Within HSE06, ScRh₂PtB (space group P4/mmm, tetragonal) is found to have a unit cell volume of 69.59 Å³ and a number of atoms in the cell of 5.

CuSn₃O₄ (space group P4mm, tetragonal) was studied in LDA, where its unit cell volume equals 125.8 Å³ and its number of atoms in the cell equals 8.

Ca₂LaN (space group P4/nmm, tetragonal) was studied in r²SCAN+rVV10, where its unit cell volume (8 atoms) equals 231.0 Å³.

cubic pyrochlore Cd₂Nb₂O₇ was studied in PBE, where its unit cell volume (88 atoms) equals 1153 Å³ and its volume per atom equals 13.10 Å³.

InGa₂PAs₂ (space group P3m1, trigonal) was studied in r2SCAN, where its unit cell volume equals 142.5 Å³ and its number of formula units Z equals 1.

ZnGa2GeN4 (space group I-42m) was studied in N12, where its unit cell volume equals 179.4 Å³ and its number of formula units Z equals 2.

NbCr₂C₂ (space group R3̄m, rhombohedral) was studied in r²SCAN+SOC, where its unit cell volume (hexagonal axes, 15 atoms) equals 157.3 Å³.

TlGeSbTe₃ (space group P3m1, trigonal) was studied in r²SCAN+rVV10, where its unit cell volume (Z = 1) equals 185.9 Å³.

cubic ZnIn₂S₄ (space group Fd3̄m, cubic) was studied in PBEsol+D3, where its unit cell volume equals 1152 Å³, its number of formula units Z equals 8 and its volume per atom equals 20.58 Å³.

K₂Nb₃Se₆ (space group Amm2, orthorhombic) was studied in r2SCAN, where its unit cell volume (44 atoms) equals 1083 Å³.

Within PBEsol, Pb₃Nb₂SnO₉ (space group P3̄m1, trigonal) is found to have a unit cell volume of 200.6 Å³ and a number of formula units Z of 1.

TaC (space group P63mc) was studied in PBE, where its unit cell volume (12 atoms) equals 168.9 Å³ and its volume per atom equals 14.07 Å³.

scheelite-type CaMoO₄ (space group I4₁/a, tetragonal) was studied in PET-OMat-S (machine-learned potential), where its unit cell volume equals 322.6 Å³, its number of formula units Z equals 4 and its volume per atom equals 13.44 Å³.

Within r2SCAN, BaCaAu₂ (space group P4/mmm, tetragonal) is found to have a unit cell volume of 109.6 Å³, a number of formula units Z of 1 and a volume per atom of 27.41 Å³.

Within PBEsol, Ti₃Al (space group Pm3̄n, cubic) is found to have a unit cell volume of 129.6 Å³ and a number of atoms in the cell of 8.

RhCd₂Pb (space group Fm3̄m, cubic) was studied in r2SCAN, where its unit cell volume (Z = 4) equals 328.8 Å³.